crystal, space group, method, remark, result
Ca5PdAg4, P4/mmm, PET-OMAD-S (machine-learned potential), -, volume of the conventional unit cell (Z = 1) 234.4 Å³
PbSi2C2Sn, #44, MACE-MPA-0 (machine-learned potential), -, volume of the conventional unit cell 219.7 Å³; number of atoms in the cell 12
BiZnRb, #129, r2SCAN, -, volume of the conventional unit cell 198.9 Å³; number of atoms in the cell 6
SnSiO4, #5, rSCAN, -, volume of the conventional unit cell 422.6 Å³; number of formula units Z 4
Ti2Zr3Pb5O15, #8, r2SCAN, -, volume of the conventional unit cell 692.5 Å³; number of atoms in the cell 50
VHfI6, #162, LDA, not the ground state, volume of the conventional unit cell 266.9 Å³; number of formula units Z 1
Cd3HgS3Te, #156, PBEsol, -, volume of the conventional unit cell 217.6 Å³; number of atoms in the cell 8; volume per atom 27.20 Å³
Ga2Ru, #70, PBEsol, -, volume of the conventional unit cell (Z = 8) 332.6 Å³
YLiSe2, #123, r2SCAN, -, volume of the conventional unit cell 92.14 Å³; number of formula units Z 1; volume per atom 23.03 Å³
Tm3B49C7, #1, r2SCAN, -, volume of the conventional unit cell 446.6 Å³; number of atoms in the cell 59
Sn2CoLa2, #12, r2SCAN, -, volume of the conventional unit cell 549.6 Å³; number of atoms in the cell 20
NaAg4Br5, I4/mmm, PBEsol, -, volume of the conventional unit cell (Z = 2) 465.8 Å³
AlGaBSb3, #20, SCAN, -, volume of the conventional unit cell (Z = 4) 597.7 Å³
Ga4SeS3, #8, r2SCAN+D3(BJ), -, volume of the conventional unit cell 356.5 Å³; number of atoms in the cell 16; volume per atom 22.28 Å³
BiPd4P, #8, PBEsol, -, volume of the conventional unit cell (24 atoms) 400.3 Å³; volume per atom 16.68 Å³
WO3, #129, AM05, -, volume of the conventional unit cell 111.6 Å³; number of formula units Z 2